Computed values

r2SCAN+rVV10 with HSE06 band edges gives V on Ga's site in Ag2GaAlTe4 in I-4 (in the growth that favours it most) a formation energy with Fermi level at valence band top (charge +2) of 1.36 eV, a formation energy with Fermi level at valence band top (charge +1) of 0.80 eV, a formation energy with Fermi level at valence band top (charge 0) of 0.82 eV, a formation energy with Fermi level at valence band top (charge -1) of 2.06 eV and a formation energy with Fermi level at valence band top (charge -2) of 4.53 eV. r2SCAN gives tetragonal WSi₂ an interband ε2 (0.5 eV) of 1.7, an interband ε2 (0.75 eV) of 1.7, an interband ε2 (1 eV) of 2.2, an interband ε2 (1.25 eV) of 3.1, an interband ε2 (1.5 eV) of 5.7 and an interband ε2 (2 eV) of 7.3. HSE06 predicts that CoFeCrO4 in P41 has a calculated band gap of 2.95 eV. r2SCAN gives Au5 Rh1 Zn8 in I4̄ a unscreened plasma energy of free electrons of 6.16 eV, a least unscreened plasma energy over polarisations of 5.99 eV, a lowest plasmon of 11.88 eV, a plasmonic quality −ε1/ε2 at 633 nm of 1.0, a sunlight absorbed by an opaque piece of 22 % and a daylight through a 10 nm film of 21 %. r2SCAN predicts that Ir1 Mo1 Ni1 V1 in Pmmm has a calculated band gap of 0.00 eV. r2SCAN predicts that Ga2 In3 P4 Sb1 in R3m (+1.6% isotropic strain within the (0001) plane) has a lattice constant a of 4.197 Å, a lattice constant c of 50.77 Å, a density of 4.691 g/cm³, a mean distance to the nearest neighbour of 2.490 Å, a shortest distance from Ga to its first shell of neighbours of 2.370 Å and a longest distance from Ga to its first shell of neighbours of 2.515 Å. LDA predicts that TiCuZnAl in Pmmm (on the lattice of TiAuZnAl) has a density of states within about 0.2 eV of the Fermi level of 0.734 states/eV per atom and a mean Fermi velocity of 3.497 10⁵ m/s. r2SCAN+U predicts that Mn4 Nb2 O9 in P3̄c1 has a mean on site force constant (Mn) of 134 N/m, a mean on site force constant (Nb) of 497 N/m and a mean on site force constant (O) of 189 N/m. r2SCAN+rVV10 gives Br6 Na1 Rb2 Rh1 in P3̄m1 an energy above hull of 14 meV/atom, a cohesive energy of 3.14 eV/atom and a density of 4.12 g/cm³. r2SCAN gives Fe3 Pd2 Pt2 in C2/m a volume of 14.1 Å³ per atom. r2SCAN+rVV10 gives Ag1 Rb2 S4 V1 in Fddd (evaluated at temperature T = 300 K) a lattice thermal conductivity within one 100 nm grain (a) of 0.52 W/(m K), a lattice thermal conductivity within one 100 nm grain (b) of 0.35 W/(m K) and a lattice thermal conductivity within one 100 nm grain (c) of 0.34 W/(m K). r2SCAN gives Ga1 H1 O5 S1 in C2/c a gap slope with pressure of 88.3 meV/GPa, a calculated gap slope with log volume of -7.28 eV, a calculated least direct gap slope with log volume of -7.28 eV and a hydrostatic bulk modulus of 82.4 GPa. DD-PBE0+SOC predicts that Pb2In2O5 in P4/mmm (on the lattice of Ba2In2O5) has a calculated smallest direct gap of 1.647 eV. r2SCAN gives B1 Si6 V10 in P3̄1m a unscreened plasma energy of free electrons of 2.72 eV, a least unscreened plasma energy over polarisations of 2.67 eV, a lowest plasmon of 20.68 eV, a sunlight absorbed by an opaque piece of 43 %, a daylight through a 10 nm film of 22 % and a width of hyperbolic range of 0.00 eV. PBEsol predicts that Hf1 Nb5 in Cmmm (fixed TaNb₅ cell) has a lowest optical phonon at the zone centre (negative if imaginary) of 98.66 cm⁻¹. r2SCAN+U gives Mg1 Mn2 O8 P2 in Amm2 a mean spins with what they induce (Mn) of 5 μB. r2SCAN+U+rVV10 predicts that Cl5 Cu1 K2 Mn1 in Cmc2₁ has a nearest neighbours (Cu–Cl) of 2.22 Å, a nearest neighbours (Mn–Cl) of 2.47 Å and a nearest neighbours (K–Cl) of 3.02 Å. r2SCAN+rVV10 gives O8 S2 Tc1 in C2/c an electron density of states mass of 19 m_e, an effective density of conduction states at 300 K of 2.1e+21 per cm³, a distance to the next conduction band of its spin of 0.04 eV, a hole mass of 24 m_e, a hole density of states mass of 21 m_e and an effective density of valence states at 300 K of 2.4e+21 per cm³. MGGAC predicts that Ir_In in rock-salt InP (x_Ir = 25%) has a density of states within about 0.4 eV of the Fermi level of 0.272 states/eV per atom. PBEsol gives Ag14 F1 Pt8 in P2/m a density of 14.17 g/cm³ and a states at Fermi level of 0.35 per eV per atom. r2SCAN gives Se5 Ti3 in P1̄ a resistivity times mean free path along worst axis of 102 ×10⁻¹⁶ Ω m² and a spin polarisation of current of 23 %. r2SCAN predicts that La3CoSi3 in P-1 has a states at the Fermi level of 0.51 per eV per atom. r2SCAN with spin–orbit coupling predicts that Fe4 Ge1 Ni2 Si1 in P4̄m2 has a magnetic anisotropy energy of 0.0008 meV per magnetic atom and a spin magnetisation of 1.39 T. HSE06 predicts that interstitial H in RbBS3 in P21/c has a transition level above valence band (+1/-1) of 1.27 eV and a transition level below conduction band (+1/-1) of 2.21 eV.